Q: What does r2SCAN shifted to the HSE06 gap+SOC give for K2AcNpO6 (P21/c, #14)?
A: The calculated energy difference ΔE (absorption onset minus band gap) is 0.40 eV, the optical absorption edge at 10 μm⁻¹ (direct transitions only) is 4.52 eV, the α_direct at λ = 589 nm is 0.00 per μm and the ideal solar cell efficiency for a 0.5 μm thick absorber with direct absorption only is 5.2 %.

Task: estimate the HSE06 with spin-orbit coupling result for Tl3CuNb2Se12 (P21/c, #14) (structure from r2SCAN with the rVV10 vdW correction).
Answer: calculated band gap 1.6 eV

Q: What does r2SCAN+rVV10 give for La6Ge2TeSe3 (C2/m, #12) (remark: metallic, and in good metals electrons carry most of the heat)?
A: The ratio of bulk modulus to shear modulus is 1.76, the longitudinal wave velocity is 4.32 km/s, the transverse speed of sound is 2.45 km/s, the average speed of sound is 2.73 km/s, the Debye temperature (Θ_D) is 261 K and the theoretical minimum κ_L is 0.53 W m-1 K-1.

Q: What does SevenNet-0 (machine-learned potential) give for Rb2NaFeH6 (P-3m1)?
A: The volume per atom is 16 Å³/atom.

Q: What does PBEsol+DMFT at 600 K give for samarium nickelate (SmNiO3) (Pnma, #62) (remark: 4f levels left out)?
A: The smaller of the magnetic-ion shares of the valence and conduction band edge states in DMFT, taken as 0 when no gap exists or a wide band sets it is 0.00 %.

Q: What does r2SCAN give for MgMn2Ga2 (P4/mbm)?
A: The Mn-3d N(E_F) per eV per Mn atom is 0.27, the Ga-4s N(E_F) per eV per Ga atom is 0.037 and the Ga-4p N(E_F) per eV per Ga atom is 0.16.

Task: estimate the r2SCAN+SOC result for Zr2RuPtSb2 (I-42d, #122).
Answer: spin-splitting energy ΔE (VB) 0.00 meV and spin-splitting energy ΔE (CB) 0.00 meV

Task: estimate the r2SCAN+rVV10 result for La3Ge2S8I (C2/c).
Answer: enthalpy of formation -1.6 eV/atom

Task: estimate the r2SCAN+rVV10 result for Na3Sc2TiTe6 (C2/m, #12).
Answer: hull distance 9 meV/atom, energy of cohesion 3.90 eV/atom, mass per unit volume 4.82 g/cc and energy of formation including the spin-orbit interaction -1.249 eV/atom

Task: estimate the r2SCAN+rVV10 result for CaYAuTe3 (P21/m, #11).
Answer: number of electrons in occupied 4d states per Y atom 1.9, number of electrons in occupied 5d states per Au atom 9.8, barycentre of the filled part of the Au 5d band referenced to the valence band edge E_v -4.38 eV, number of electrons in occupied 5s states per Te atom 1.8, barycentre of the filled part of the Te 5s band referenced to the valence band edge E_v -11.27 eV and number of electrons in occupied 5p states per Te atom 4.8

Q: What does r2SCAN+SOC give for valence-band holes in InAlS3 (Cmc21, #36)?
A: The Seebeck coefficient (1e+18 cm⁻³ doping, 600 K) is 759 μV/K, the Seebeck coefficient (1e+19 cm⁻³ doping, 600 K) is 561 μV/K, the Seebeck coefficient (1e+20 cm⁻³ doping, 600 K) is 363 μV/K and the Seebeck coefficient (1e+21 cm⁻³ doping, 600 K) is 175 μV/K.

Q: What does r2SCAN+SOC give for electrons in rock-salt PrN (Fm-3m) (remark: The undoped crystal's own electrons and holes change the coefficient by 10 μV/K or more up to 10¹⁹ per cm³ at 300 K, up to 10¹⁹ at 600 K and up to 10²⁰ at 900 K, and the second set's often at heavier doping and lower temperature too. Those values hang on the gap, and on giving electrons and holes the same relaxation time. r2SCAN usually makes a gap too narrow. In the DFT code and without spin-orbit coupling, HSE06 gives these bands a gap of 0.54 eV)?
A: The largest ratio of power factor to scattering time at 600 K with a thermopower of at least 100 μV/K in magnitude is 18 ×10¹⁰ W/(m K² s) and the largest ratio of power factor to scattering time at 900 K with a thermopower of at least 100 μV/K in magnitude is 33 ×10¹⁰ W/(m K² s).

Q: What does HSE06 give for V_Cd^{×} (site 2 of 2) in Mg2CdZnO4 (Pm, #6) (32-atom simulation cell)?
A: The calculated largest E_g near the Fermi energy is 1.596 eV, the calculated electronic gap between occupied and empty levels is 0.375 eV, the net spin magnetic moment per cell is 2 Bohr magnetons and the maximum spin magnetic moment on a single atom is 0.587 Bohr magnetons.

Q: What does r2SCAN+U give for AgMnIrCl6 (P-31c, #163)?
A: The enthalpy of formation is -1.0 eV/atom.

Task: estimate the r2SCAN result for Ho(SeO3)Cl (Pnma, #62).
Answer: c_v at 298 K 0.368 J/g·K

Q: What does r2SCAN+rVV10 give for Fm-3m SrF2(111) on R-3m RbDyS2(0001)?
A: The work of separation W_sep is 0.203 J/m², the minimum distance across the interface d_min is 3.00 Å and the potential step due to the interface dipole is 0.529 eV.

Task: estimate the r2SCAN result for LiLaOS (P4/nmm, #129).
Answer: conduction-band effective mass 0.74 m_0

Task: estimate the HSE06 result for the (001) face of uranyl iodate (UO2(IO3)2) (P21/c, #14) (outermost layer O, subsurface I, a half-occupied layer of O and O, from the bulk band edges).
Answer: surface ionization energy 7.8 eV

Q: What does r2SCAN give for CsClF (I4/mmm)?
A: The lattice parameter along the a axis is 4.257 Å, the unit-cell edge length c is 19.04 Å, the mass per unit volume is 3.608 g/cc and the mean nearest-neighbour distance is 2.477 Å.

Q: What does r2SCAN give for CaLaNiCu (Amm2, #38)?
A: The number of electrons in occupied 3d states per Cu atom is 9.8 and the centroid of the occupied Cu 3d PDOS (E_F = 0) is -3.23 eV.

Q: What does r2SCAN give for CuAlP2S6 (R3, #146)?
A: The powder SHG coefficient is 5.12 pm/V, the largest nonlinear optical coefficient d with fundamental and second harmonic polarised in the same direction is 7.31 pm/V and the Miller coefficient is 0.035 pm/V.

Task: estimate the PBEsol result for ZrMo3C4 (I4/mmm, #139).
Answer: volume per atom 11 Å³/atom

Q: What does r2SCAN give for CuS2O7 (P-1, #2)?
A: The centroid of the Cu-projected phonon DOS is 190 1/cm, the centroid of the S-projected phonon DOS is 667 1/cm and the centroid of the O-projected phonon DOS is 521 1/cm.

Experiment gives unstrained ZrO2 (phase not stated) a band gap of 5.8 eV (indirect).
Task: estimate the evGW@r2SCAN result for orthorhombic-I ZrO2 (Pbca) (+3% shear strain between [010] and [001]).
Answer: calculated band gap 5.7 eV

Task: estimate the HSE06 result for the (10-1) surface of YIrO4 (P21/c) (ending in half a plane of O over half a plane of O and O, from the bulk band edges).
Answer: surface ionization energy 6.2 eV

Q: What does r2SCAN give for ordered W0.5Mo0.5Pt2 (P4/mmm, #123) (remark: metallic, and in good metals electrons carry most of the heat)?
A: The ratio of bulk modulus to shear modulus is 2.39, the longitudinal wave velocity is 4.73 km/s, the transverse speed of sound is 2.45 km/s, the average speed of sound is 2.75 km/s, the Debye temperature (Θ_D) is 330 K and the theoretical minimum κ_L is 0.87 W m-1 K-1.

Task: estimate the HSE06 result for Nd2Co(SO4)2(TeO3)2 (P-1, #2) (remark: 4f levels left out).
Answer: calculated smallest valence-to-conduction band separation at the same k-point 4.74 eV and calculated SOC-corrected band gap 4.64 eV

Task: estimate the r2SCAN+rVV10 result for TiTaSe4 (P2/m).
Answer: unscreened free-electron (Drude) plasma energy 3.43 eV, minimum unscreened plasma energy over polarizations 1.07 eV, lowest plasmon frequency 20.01 eV, −Re(ε)/Im(ε) at a wavelength of 633 nm 0.03, solar absorptance α_s (opaque) 59 % and T_lum (film thickness 10 nm) 65 %

Q: What does r2SCAN+U give for SrCeTi2O6 (I-42m, #121)?
A: The unscreened free-electron (Drude) plasma energy is 2.58 eV, the minimum unscreened plasma energy over polarizations is 2.44 eV, the lowest plasmon frequency is 1.28 eV, the width of the transparent window on the high-energy side of the plasmon is 0.00 eV, the solar absorptance α_s (opaque) is 79 % and the T_lum (film thickness 10 nm) is 92 %.

Q: What does r2SCAN give for Ca6Ge2ON (Fm-3m, #225)?
A: The interband part of Im ε(ω) at a photon energy of 0.5 eV is 7.8, the interband part of Im ε(ω) at a photon energy of 0.75 eV is 3.7, the interband part of Im ε(ω) at a photon energy of 1 eV is 2.6, the interband part of Im ε(ω) at a photon energy of 1.25 eV is 2.0, the interband part of Im ε(ω) at a photon energy of 1.5 eV is 1.1 and the interband part of Im ε(ω) at a photon energy of 2 eV is 1.7.

Q: What does r2SCAN+rVV10 with HSE06 band edges give for F_O in In2MoO4(TeO3)2 (P21/c, #14) (Wyckoff site 4e at 0.08, 0.05, 0.33, growth conditions giving the lowest defect formation energy)?
A: The formation energy ΔE_f with the Fermi level at the center of the bandgap is 0.32 eV.

Q: What does r2SCAN+rVV10 give for InTeI (P21/c, #14)?
A: The dω_max/dP is 3.9 cm-1/GPa, the mode Grüneisen parameter of the highest-frequency phonon is 0.27, the lowest Grüneisen parameter among modes from 50 cm-1 upward is 0.03 and the volumetric elastic modulus is 13 GPa.